DFT results

Heusler Ni₂ZnGe | r2SCAN meta-GGA | energy below which phonons contribute half of the electrical resistivity at 77 K 8.7 meV
YAgSb₂ [P4/nmm] | r2SCAN meta-GGA | energy below which phonons contribute half of the electrical resistivity at 77 K 14 meV